Calculated properties

K₂NiF₆ (potassium hexafluoronickelate) (No. 225)
functional: GW (G0W0@r2SCAN)
computed smallest direct gap: 5.87 eV
renormalisation factor Z at the valence-band maximum: 0.73
CBM quasiparticle weight Z: 0.75

AlSiSe (R-3m), at 600 K
functional: r2SCAN+rVV10
κ_L,a: 18 W/(m·K)
b-direction phonon thermal conductivity k_ph: 18 W/(m·K)
lattice thermal conductivity along [001]: 1.2 W/(m·K)